First-principles data

Ge3Ru6SiZn2 (No. 107); vdW-DF-cx (remark: doubtful: it includes the strain energy of another functional's geometry); mixing enthalpy with respect to P4/mmm Ru3ZnSi2 and P4/mmm Ru3ZnGe2: 7.930 meV atom⁻¹